Simulation summary

## Ba2 P1 Rh1 (Amm2)
r2SCAN+rVV10 results
Rh–P nearest-neighbor distance: 2.40 Å
Ba–Rh nearest-neighbor distance: 3.06 Å
Ba–P nearest-neighbor distance: 3.11 Å